DFT results

[a learned potential, quasi-harmonic to first order, on a structure that the potential relaxed and DFT didn't] monoclinic Li₂NiO₃ [C2/m, monoclinic]: mean linear thermal expansivity at 300 K calculated with a machine-learned force field (MLFF) = 14.1 ppm/K, MLIP-predicted mean CLTE, 300 K to 1000 K = 17.5 ppm/K, average Grüneisen parameter at 300 K from a machine-learning potential = 1.40, thermal pressure coefficient at 300 K from a machine-learning potential = 5.18 MPa/K
[a learned potential, quasi-harmonic to first order, on a structure that the potential relaxed and DFT didn't] Cu4AsP [P4/mmm]: mean linear thermal expansivity at 300 K calculated with a machine-learned force field (MLFF) = 14.8 ppm/K, MLIP-predicted mean CLTE, 300 K to 1000 K = 15.5 ppm/K, average Grüneisen parameter at 300 K from a machine-learning potential = 1.91, thermal pressure coefficient at 300 K from a machine-learning potential = 5.18 MPa/K, linear thermal expansion coefficient along the a axis at 300 K from a machine-learning potential = 17.7 ppm/K, b-axis CTE at 300 K (ML potential) = 17.7 ppm/K
[PET-OMAD, quasi-harmonic to first order, on a structure that the potential relaxed and DFT didn't] hexagonal Y₅Ge₃ [P6₃/mcm, hexagonal]: mean linear thermal expansivity at 300 K calculated with a machine-learned force field (MLFF) = 10.3 ppm/K, MLIP-predicted mean CLTE, 300 K to 1000 K = 10.6 ppm/K, linear thermal expansion coefficient along the a axis at 300 K from a machine-learning potential = 10.0 ppm/K, b-axis CTE at 300 K (ML potential) = 10.0 ppm/K
[a learned potential, quasi-harmonic to first order, on a structure that the potential relaxed and DFT didn't] tetragonal HoCoPd₈ [P4/m, tetragonal]: mean linear thermal expansivity at 300 K calculated with a machine-learned force field (MLFF) = 12.2 ppm/K, MLIP-predicted mean CLTE, 300 K to 1000 K = 12.6 ppm/K, average Grüneisen parameter at 300 K from a machine-learning potential = 2.26, thermal pressure coefficient at 300 K from a machine-learning potential = 5.89 MPa/K, linear thermal expansion coefficient along the a axis at 300 K from a machine-learning potential = 11.0 ppm/K, b-axis CTE at 300 K (ML potential) = 11.0 ppm/K